According to PBE+D3, monoclinic BaSnS$_2$ [No. 14] has a computed band gap of 1.7 eV. When it is measured, the band gap is 2.4 eV (monoclinic).